Simulation summary

When Mg3CdF8 (space group Cmmm) is calculated with PET-OMat-S (machine-learned potential), the unit cell volume is 300.1 Å³ and the number of atoms in the cell is 24.